Simulation summary

Cu₂TiF₆ in P-31m, No. 162 was studied in PBEsol, where its volume of the conventional unit cell equals 105.0 Å³ and its number of atoms in the cell equals 9.
Within PET-OMat-S (machine-learned potential), RbAuC₂ in P4₂/mmc, No. 131 is found to have a volume of the conventional unit cell of 228.0 Å³ and a number of atoms in the cell of 8.
Within PBEsol, CrW3CN3 in P3m1 is found to have a volume of the conventional unit cell (8 atoms) of 77.17 Å³.
HfZrTaTe₆ in R3, No. 146 was studied in rev-vdW-DF2, where its volume of the conventional unit cell (hexagonal axes) equals 771.2 Å³ and its number of formula units Z equals 3.
BaAlGaTe₄ in P-42m, No. 111 was studied in MACE-MPA-0 (machine-learned potential), where its volume of the conventional unit cell equals 518.6 Å³ and its number of atoms in the cell equals 14.
Within BEEF-vdW, Ti₂Se in P6₃/mmc, No. 194 is found to have a volume of the conventional unit cell of 106.2 Å³ and a number of atoms in the cell of 6.
NdPt₂AlSi in P4/nmm, No. 129 was studied in r2SCAN, where its volume of the conventional unit cell equals 183.3 Å³ and its number of atoms in the cell equals 10.
barium zinc diphosphate in P-1, No. 2 was studied in r²SCAN+rVV10, where its volume of the conventional unit cell equals 281.8 Å³ and its number of atoms in the cell equals 22.
Within r2SCAN, Ni₂InBi₃ in P4₂/mcm, No. 132 is found to have a volume of the conventional unit cell of 275.8 Å³, a number of atoms in the cell of 12 and a volume per atom of 22.99 Å³.
Within AM05, BaNi₃Li₂ in P6/mmm, No. 191 is found to have a volume of the conventional unit cell (Z = 1) of 91.09 Å³ and a volume per atom of 15.18 Å³.
Within r2SCAN, Sr₄GaAl₃ in Pmm2, No. 25 is found to have a volume of the conventional unit cell of 265.2 Å³ and a number of formula units Z of 1.
Within r²SCAN+U, orthorhombic La-327 in Cmcm, No. 63 is found to have a volume of the conventional unit cell (Z = 4) of 608.2 Å³ and a volume per atom of 12.67 Å³.
Y2Ni8SnGe in Immm was studied in PBEsol, where its volume of the conventional unit cell equals 339.7 Å³, its number of formula units Z equals 2 and its volume per atom equals 14.15 Å³.
Within r2SCAN, BaMgO2 in P3121 is found to have a volume of the conventional unit cell of 203.6 Å³ and a number of atoms in the cell of 12.
CuInSn₆ in R-3, No. 148 was studied in SG4, where its volume of the conventional unit cell (hexagonal axes) equals 597.2 Å³ and its number of formula units Z equals 3.
Within LDA, Ti₃V₂CN₄ in R-3m, No. 166 is found to have a volume of the conventional unit cell (hexagonal axes, 30 atoms) of 265.1 Å³.
Within PET-OMAD-S (machine-learned potential), Mg₂CdC₃N₆ in C2/m, No. 12 is found to have a volume of the conventional unit cell (Z = 2) of 276.8 Å³.
Within r²SCAN0, In₂CF₂ in P-3m1, No. 164 is found to have a volume of the conventional unit cell of 63.63 Å³, a number of formula units Z of 1 and a volume per atom of 12.73 Å³.
Within PBE, Ca2Co3Ge2 in Pmma is found to have a volume of the conventional unit cell of 257.7 Å³ and a number of atoms in the cell of 14.
Within PBEsol, BaAuZn₂Si in I4mm, No. 107 is found to have a volume of the conventional unit cell (10 atoms) of 207.0 Å³.
Mo₄IrPt₃ in Amm2, No. 38 was studied in r²SCAN+SOC, where its volume of the conventional unit cell (16 atoms) equals 239.9 Å³ and its volume per atom equals 15.00 Å³.
Within PBEsol, Zr2B in R-3m is found to have a volume of the conventional unit cell (hexagonal axes, Z = 6) of 296.6 Å³.
Within PBEsol, CsIrSe2 in R3m is found to have a volume of the conventional unit cell (hexagonal axes, 12 atoms) of 298.4 Å³.
Within r2SCAN, ScPd₈ in C2/m, No. 12 is found to have a volume of the conventional unit cell of 274.5 Å³ and a number of atoms in the cell of 18.